formula & space group & case & method & result \\
\hline
trigonal CsYVBr6 & P312 & - & r2SCAN+U+rVV10 & atomic volume 38 A^3/atom \\
monoclinic Zr2N2O & C2/m & (100) in-plane biaxial strain of +1% & DFT (r2SCAN) & maximum first-shell bond length around oxygen 2.431 Å; perpendicular strain ε_⊥ along the (100) normal -1.130 % \\